Simulation summary

Q: What does PBEsol give for ordered SrSi$_{1.5}$Ge$_{0.5}$ (Pmm2, #25)?
A: The volume of the unit cell is 138.7 Å³, the number of atoms in the cell is 6 and the volume per atom is 23.11 Å³.